Computed values

With r2SCAN, we obtain for Pt₄Ac₃Ge₄ (space group Pmmm) a unit cell volume (11 atoms) of 251.0 Å³.
With PBEsol, we obtain for AgKCl₂ (space group P3̄m1) a unit cell volume of 97.74 Å³ and a number of formula units Z of 1.
With PET-MAD-S 1.6 (machine-learned potential), we obtain for PtBaSi (space group P2₁3) a unit cell volume (Z = 4) of 298.9 Å³ and a volume per atom of 24.91 Å³.
With r2SCAN, we obtain for CrCoIrPdPtZn3 (space group P4mm) a unit cell volume of 1083 Å³ and a number of atoms in the cell of 80.
Calculations on ZnS (space group P6₃/mmc) with r2SCAN yield a unit cell volume of 65.64 Å³ and a number of atoms in the cell of 4.
Calculations on Al₄PAsSb₂ (space group Amm2) with HSE06 yield a unit cell volume of 404.4 Å³ and a number of formula units Z of 2.
Calculations on HgPbSeTe (space group P3m1) with r2SCAN yield a unit cell volume of 152.1 Å³, a number of formula units Z of 1 and a volume per atom of 38.03 Å³.
With PBEsol, we obtain for Nb₂Be₂O₇ (space group P1̄) a unit cell volume (Z = 1) of 114.5 Å³ and a volume per atom of 10.41 Å³.
With MACE-MPA-0 (machine-learned potential), we obtain for Pt₃Si₄ (space group C2/m) a unit cell volume of 224.6 Å³, a number of formula units Z of 2 and a volume per atom of 16.05 Å³.
With PET-OMat-S (machine-learned potential), we obtain for AuAgI₂ (space group I4/mcm) a unit cell volume of 456.4 Å³ and a number of formula units Z of 4.
Calculations on NiHfP (space group P6₃/mmc) with SCAN yield a unit cell volume of 84.70 Å³, a number of formula units Z of 2 and a volume per atom of 14.12 Å³.
Calculations on In₂CaAs₂ (space group P6₃/mmc) with PET-OMat-S (machine-learned potential) yield a unit cell volume of 276.4 Å³ and a number of atoms in the cell of 10.
With r2SCAN, we obtain for AlZn₂CuS₄ (space group Pmn2₁) a unit cell volume (Z = 2) of 303.8 Å³.
Calculations on SiSe₂ (space group Fdd2) with r2SCAN+D4 yield a unit cell volume (Z = 24) of 1997 Å³.
Calculations on VTa₃Sr₄O₁₂ (space group Im3̄m) with r2SCAN yield a unit cell volume of 515.2 Å³ and a number of atoms in the cell of 40.
With PBE+U, we obtain for FeTiSr₃O₆ (space group R3̄c) a unit cell volume (hexagonal axes) of 919.4 Å³, a number of formula units Z of 6 and a volume per atom of 13.93 Å³.
Calculations on TiHf₂SiO₈ (space group I4̄m2) with PBEsol yield a unit cell volume of 271.5 Å³, a number of formula units Z of 2 and a volume per atom of 11.31 Å³.
With r2SCAN+rVV10, we obtain for ZnV2O6 (space group R3) a unit cell volume (hexagonal axes, 27 atoms) of 287.8 Å³.
Calculations on Al₂Pd₂Sr (space group P4/nmm) with r2SCAN yield a unit cell volume (10 atoms) of 200.4 Å³.
With HSE06, we obtain for SrZrB₂O₆ (space group R3̄) a unit cell volume (hexagonal axes, Z = 3) of 368.1 Å³.
With r2SCAN, we obtain for CsVI6 (space group F-43m) a unit cell volume (32 atoms) of 1435 Å³.
With PBE, we obtain for MnGa4 (space group Im-3m) a unit cell volume (Z = 2) of 177.1 Å³ and a volume per atom of 17.71 Å³.
Calculations on AlAuS₂ (space group P4₂/m) with PET-OMat-S (machine-learned potential) yield a unit cell volume (8 atoms) of 234.9 Å³ and a volume per atom of 29.37 Å³.
With r2SCAN, we obtain for GaCuKF₆ (space group P2₁/c) a unit cell volume of 481.7 Å³ and a number of atoms in the cell of 36.
With HSE06, we obtain for LiAlS₂O₈ (space group P4̄) a unit cell volume (12 atoms) of 183.6 Å³.
Calculations on HgAu₂GeS₂Te₂ (space group C2) with PBEsol+D3(BJ) yield a unit cell volume of 394.3 Å³, a number of atoms in the cell of 16 and a volume per atom of 24.65 Å³.
With r2SCAN+rVV10, we obtain for Mg₂ThKP₂N (space group P4/nmm) a unit cell volume of 295.1 Å³, a number of atoms in the cell of 14 and a volume per atom of 21.08 Å³.
Calculations on TiNbGe₂ (space group Cmmm) with vdW-DF-C09 yield a unit cell volume (Z = 2) of 130.3 Å³.
Calculations on SnPdSe₃ (space group C2/m) with rev-vdW-DF2 yield a unit cell volume of 528.8 Å³ and a number of formula units Z of 4.
With r2SCAN+rVV10, we obtain for Ta₃Se₄S₂ (space group P3m1) a unit cell volume (9 atoms) of 198.3 Å³.
Calculations on CaYO(BO3) (space group Pnma) with r2SCAN yield a unit cell volume (28 atoms) of 359.0 Å³.
Calculations on gamma-TiCu (space group P4/nmm) with r2SCAN+rVV10 yield a unit cell volume (Z = 2) of 55.84 Å³.